- intermetallic Fe3CoRh12 (P4/mmm): r²SCAN DOS(E_F) 0.79 per eV per atom
- Ca2Au8Sn (C2/m): r²SCAN DOS(E_F) 0.32 per eV per atom
- Mn2RhSe4 (Cm): r²SCAN DOS(E_F) 0.32 per eV per atom
- iron gallium carbide Fe3GaC (R-3m): r²SCAN DOS(E_F) 0.45 per eV per atom
- intermetallic BaEuAu2 (Pmn21): r²SCAN DOS(E_F) 0.66 per eV per atom
- strontium silver gallium nitride Sr2AgGaN (P21/m): r²SCAN DOS(E_F) 0.44 per eV per atom
- magnesium manganese vanadium sulfide MgMnVS4 (Imm2): r²SCAN DOS(E_F) 0.37 per eV per atom
- Eu(OH)2·H2O (P21/m): r²SCAN DOS(E_F) 0.11 per eV per atom
- intermetallic HfZrCo (Ima2): r²SCAN DOS(E_F) 0.76 per eV per atom
- LaAs2P (Pm): r²SCAN DOS(E_F) 0.014 per eV per atom
- Ca3Ag3AsP2 (P-62m): r²SCAN DOS(E_F) 0.003 per eV per atom
- intermetallic Ba2Mg16Ga (R3m): r²SCAN DOS(E_F) 0.45 per eV per atom
- intermetallic Mg2CuZn3 (P63/mmc): r²SCAN DOS(E_F) 0.28 per eV per atom
- intermetallic V2Ni3Pd2 (C2/m): r²SCAN DOS(E_F) 0.68 per eV per atom
- intermetallic SrMg3Ag2 (P6/mmm): r²SCAN DOS(E_F) 0.44 per eV per atom
- Am2O2Br (C2/m): r²SCAN DOS(E_F) 0.52 per eV per atom